Computed values

When C₈H₁₈I₄Si₂ [P-1] is calculated with r2SCAN+rVV10, the mean Bader charge (Si) is 1.69 e, the mean Bader charge (C) is -0.19 e, the mean Bader charge (H) is 0.01 e and the mean Bader charge (I) is -0.53 e. When CuAu₅Zn₄ [P4/mmm] is calculated with r²SCAN, the mean Bader charge (Cu) is 0.35 e, the mean Bader charge (Au) is -0.58 e and the mean Bader charge (Zn) is 0.63 e. We ran r2SCAN+rVV10 on alpha-selenium dioxide and found that its mean Bader charge (Se) is 2.10 e and its mean Bader charge (O) is -1.05 e. We ran r²SCAN on HfTiNb₂C₄ [P2/m] and found that its mean Bader charge (Hf) is 2.03 e, its mean Bader charge (Ti) is 1.78 e, its mean Bader charge (Nb) is 1.88 e and its mean Bader charge (C) is -1.89 e. We ran r²SCAN on Sc4InSe6 [Cmcm] and found that its mean Bader charge (Sc) is 1.73 e, its mean Bader charge (In) is 0.70 e and its mean Bader charge (Se) is -1.27 e. We ran r²SCAN on Sr₅Si₃F [I4/mcm] and found that its mean Bader charge (Sr) is 1.35 e, its mean Bader charge (Si) is -1.94 e and its mean Bader charge (F) is -0.91 e. We ran r2SCAN+U on Ba2FeV2O8(OH) [P21/m] and found that its mean Bader charge (Ba) is 1.67 e, its mean Bader charge (Fe) is 1.98 e, its mean Bader charge (V) is 2.25 e, its mean Bader charge (O) is -1.16 e and its mean Bader charge (H) is 0.63 e. When Ta₄WRh [P4/mmm] is calculated with r²SCAN, the mean Bader charge (Ta) is 0.50 e, the mean Bader charge (W) is -0.70 e and the mean Bader charge (Rh) is -1.32 e. When La₄As₃Te [Pmmm] is calculated with r2SCAN+rVV10, the mean Bader charge (La) is 1.63 e, the mean Bader charge (As) is -1.73 e and the mean Bader charge (Te) is -1.33 e. When Mg₃CrBr₈ [C2/m] is calculated with r2SCAN+U+rVV10, the mean Bader charge (Mg) is 1.71 e, the mean Bader charge (Cr) is 1.29 e and the mean Bader charge (Br) is -0.80 e. We ran r²SCAN on ScFeIn₂ [Cmcm] and found that its mean Bader charge (Sc) is 1.48 e, its mean Bader charge (Fe) is -0.55 e and its mean Bader charge (In) is -0.47 e. When Li₅Hg₄Pb [P4/mmm] is calculated with r²SCAN, the mean Bader charge (Li) is 0.87 e, the mean Bader charge (Hg) is -0.89 e and the mean Bader charge (Pb) is -0.77 e. When Cd(NH₂)I [Pmma] is calculated with r2SCAN+rVV10, the mean Bader charge (Cd) is 1.04 e, the mean Bader charge (N) is -1.22 e, the mean Bader charge (H) is 0.39 e and the mean Bader charge (I) is -0.60 e. We ran r²SCAN on Y₃Pt₇Cu₂ [R-3m] and found that its mean Bader charge (Y) is 1.82 e, its mean Bader charge (Pt) is -0.81 e and its mean Bader charge (Cu) is 0.11 e. We ran r2SCAN+rVV10 on TlCuNpSe₃ [Cmcm] and found that its mean Bader charge (Tl) is 0.62 e, its mean Bader charge (Cu) is 0.33 e, its mean Bader charge (Np) is 1.85 e and its mean Bader charge (Se) is -0.93 e. When barium aluminate [P2₁2₁2₁] is calculated with r²SCAN, the mean Bader charge (Ba) is 1.64 e, the mean Bader charge (Al) is 2.56 e and the mean Bader charge (O) is -1.69 e. We ran r²SCAN on Sc₂Mg [P-3m1] and found that its mean Bader charge (Mg) is -0.58 e. When Mg₃Pt₁₂Cu [P4/mmm] is calculated with r²SCAN, the mean Bader charge (Mg) is 1.66 e, the mean Bader charge (Pt) is -0.46 e and the mean Bader charge (Cu) is 0.51 e. When Ba2HfP2N6 [R-3m] is calculated with r²SCAN, the mean Bader charge (Ba) is 1.52 e, the mean Bader charge (Hf) is 2.60 e, the mean Bader charge (P) is 3.23 e and the mean Bader charge (N) is -2.02 e. We ran r²SCAN on Fe₂CoPt₆ [Fmmm] and found that its mean Bader charge (Fe) is 0.94 e, its mean Bader charge (Co) is 0.57 e and its mean Bader charge (Pt) is -0.41 e. We ran r2SCAN+rVV10 on Hg₄Te₃Se [Pmn2₁] and found that its mean Bader charge (Hg) is 0.24 e, its mean Bader charge (Te) is -0.17 e and its mean Bader charge (Se) is -0.44 e. We ran r2SCAN+rVV10 on Ba₂RhCu₂ [R-3m] and found that its mean Bader charge (Ba) is 0.83 e, its mean Bader charge (Rh) is -0.89 e and its mean Bader charge (Cu) is -0.29 e. When Ca₆Sb₂ON [Fm-3m] is calculated with r²SCAN, the mean Bader charge (Ca) is 1.36 e, the mean Bader charge (Sb) is -2.26 e, the mean Bader charge (O) is -1.57 e and the mean Bader charge (N) is -2.03 e. When Y3IrGa3Ge2 [P-62m] is calculated with r²SCAN, the mean Bader charge (Y) is 1.62 e, the mean Bader charge (Ir) is -1.75 e, the mean Bader charge (Ga) is 0.02 e and the mean Bader charge (Ge) is -1.59 e.